Calculations on CaScMg6 in P-6m2 with r2SCAN yield an energy above the convex hull of 41 meV/atom, a cohesion energy of 2.07 eV per atom, a total density of states (TDOS) at EF of 0.71 per eV per atom, a bare Sommerfeld coefficient of 13.44 mJ/(mol K²) and a ρ of 1.95 g/cm^3. With r2SCAN+rVV10, we obtain for amorphous ZnO-SnO2-Ga2O3 (molar ratio 57:31.3:11.7) (remark: a learned potential made the glass) a vibrational entropy at 300 K of 2.56 k_B per atom and a ZPVE of 64.1 meV/atom. With r2SCAN, we obtain for La4Zn3In in R-3m an energy above the convex hull of 21 meV/atom, a cohesion energy of 3.22 eV per atom, a total density of states (TDOS) at EF of 1.20 per eV per atom, a bare Sommerfeld coefficient of 22.56 mJ/(mol K²) and a ρ of 6.50 g/cm^3. Calculations on Ca5YTe6 in C2/m with r2SCAN+rVV10 yield an energy above the convex hull of 17 meV/atom, a cohesion energy of 4.39 eV per atom, a total density of states (TDOS) at EF of 0.24 per eV per atom, a bare Sommerfeld coefficient of 6.6 mJ/(mol K²), a ρ of 4.68 g/cm^3 and an E_form (SOC) of -1.843 eV per atom. With r2SCAN, we obtain for YIrH5 in Immm an energy above the convex hull of 20 meV/atom, a cohesion energy of 3.83 eV per atom, a total density of states (TDOS) at EF of 0.06 per eV per atom, a bare Sommerfeld coefficient of 0.98 mJ/(mol K²), a ρ of 7.79 g/cm^3 and an E_form (SOC) of -0.547 eV per atom. Calculations on Y2CoAl4Ge2 in I4/mmm with r2SCAN yield an energy above the convex hull of 0.0 meV/atom, a cohesion energy of 4.58 eV per atom, a total density of states (TDOS) at EF of 0.20 per eV per atom, a bare Sommerfeld coefficient of 4.23 mJ/(mol K²) and a ρ of 4.94 g/cm^3. Calculations on Mo4Au3O12 in Im-3 ((001) plane strained biaxially by -1%) with PBEsol+DMFT yield a γ of 18.73 mJ/(mol K²). Calculations on LiNi3Si in Cmcm with r2SCAN yield an energy above the convex hull of 27 meV/atom, a cohesion energy of 4.40 eV per atom, a total density of states (TDOS) at EF of 0.59 per eV per atom, a bare Sommerfeld coefficient of 6.90 mJ/(mol K²) and a ρ of 6.81 g/cm^3.